Sc5NbGa6 (space group C2/m); r²SCAN; C46 9.9 GPa
Ag2HgI4 (space group P-42m); r2SCAN+rVV10; C11 22.9 GPa; C12 16.2 GPa; C13 18.6 GPa; C33 24.4 GPa; C44 8.2 GPa; C66 6.4 GPa
BaSr3 (space group P4/mmm, #123); r²SCAN; C11 23.9 GPa; C12 -0.4 GPa; C13 9.1 GPa; C33 13.5 GPa; C44 12.1 GPa; C66 3.5 GPa
Mg3Mo2O8(SeO3) (space group P-1, #2); r²SCAN; C11 194 GPa; C12 52.4 GPa; C13 71.9 GPa; C22 188 GPa; C23 70.0 GPa; C33 185 GPa